DFT results

Nd$_{4}$N$_{3}$S in Pm$\bar{3}$m by r2SCAN+rVV10 -> formation energy per atom -1.68 eV/atom
Al$_{2}$TaTi in P4/mmm by PBE -> formation energy per atom -0.32 eV/atom
InRuSc$_{2}$ in Fm$\bar{3}$m by PBE -> formation energy per atom -0.44 eV/atom
GdCa$_{3}$Sb$_{3}$ in P2$_{1}$3 by r²SCAN -> formation energy per atom -1.27 eV/atom